Calculated properties

r2SCAN meta-GGA gives Zn$_3$PtIr$_2$La$_3$ (space group P$\bar{6}$2m, No. 189) a bulk modulus B$_0$ of 96 GPa.